Calculated properties

When C₂₀H₂₈CuN₁₀O₈ (P-1) is calculated with r2SCAN+rVV10, the average partial charge on copper by Bader partitioning is 1.18 e, the average partial charge on carbon by Bader partitioning is 0.54 e, the average partial charge on oxygen by Bader partitioning is -0.73 e, the average partial charge on nitrogen by Bader partitioning is -0.88 e and the average partial charge on hydrogen by Bader partitioning is 0.10 e.

When HfTa₂Nb (Immm) is calculated with r2SCAN, the average partial charge on hafnium by Bader partitioning is 0.86 e, the average partial charge on tantalum by Bader partitioning is -0.31 e and the average partial charge on niobium by Bader partitioning is -0.23 e.

When Ba₂Zn₃AlGe₄ (P-4m2) is calculated with r2SCAN, the average partial charge on barium by Bader partitioning is 1.24 e, the average partial charge on zinc by Bader partitioning is 0.09 e, the average partial charge on aluminum by Bader partitioning is 1.34 e and the average partial charge on germanium by Bader partitioning is -1.02 e.

We ran r2SCAN on Ti₈MnAl₂ (Immm) and found that its average partial charge on titanium by Bader partitioning is 0.65 e, its average partial charge on manganese by Bader partitioning is -2.20 e and its average partial charge on aluminum by Bader partitioning is -1.51 e.

We ran r2SCAN on RbPdPu2S4 (Cmcm) and found that its average partial charge on rubidium by Bader partitioning is 0.81 e, its average partial charge on palladium by Bader partitioning is 0.05 e, its average partial charge on plutonium by Bader partitioning is 1.81 e and its average partial charge on sulfur by Bader partitioning is -1.12 e.

We ran r2SCAN+rVV10 on Na4PaNp3Se8 (R-3m) and found that its average partial charge on sodium by Bader partitioning is 0.86 e, its average partial charge on protactinium by Bader partitioning is 1.99 e, its average partial charge on neptunium by Bader partitioning is 1.72 e and its average partial charge on selenium by Bader partitioning is -1.32 e.

We ran r2SCAN+rVV10 on K₂SnCl₄ (potassium tetrachlorostannate(II)) (Cmmm) and found that its average partial charge on potassium by Bader partitioning is 0.86 e, its average partial charge on tin by Bader partitioning is 1.32 e and its average partial charge on chlorine by Bader partitioning is -0.76 e.

We ran r2SCAN on Sc3TaMn8 (P1) and found that its average partial charge on scandium by Bader partitioning is 1.45 e, its average partial charge on tantalum by Bader partitioning is 0.27 e and its average partial charge on manganese by Bader partitioning is -0.58 e.